Computed values

r2SCAN+D3(BJ)-ATM predicts that 211 MAX phase Ti2AlC has a density of states within about 0.4 eV of the Fermi level of 0.359 states/eV per atom.
r2SCAN+SOC predicts that the (100) face of α-WP2 (11.1 Å thick layer) has a density of states within about 0.2 eV of the Fermi level of 0.397 states/eV per atom.